DFT results

monoclinic ZrO2 in P21/c, Ge on Zr's site next to interstitial O | DFT (r2SCAN) | binding energy Eb for (Ge(Zr)-O(i))[+2] from Ge(Zr)[0] + O(i)[+2] (energy released on pairing): 0.51 eV | binding energy Eb for (Ge(Zr)-O(i))[+1] from Ge(Zr)[0] + O(i)[+1] (energy released on pairing): 0.55 eV | binding energy Eb for (Ge(Zr)-O(i))[0] from Ge(Zr)[0] + O(i)[0] (energy released on pairing): 0.37 eV | binding energy Eb for (Ge(Zr)-O(i))[-2] from Ge(Zr)[0] + O(i)[-2] (energy released on pairing): 0.34 eV | binding energy Eb for (Ge(Zr)-O(i))[-4] from Ge(Zr)[-2] + O(i)[-2] (energy released on pairing): -0.18 eV
Ti5Pb3 in Cmcm, no. 63 | DFT (r2SCAN) | computed Eg: 0.0 eV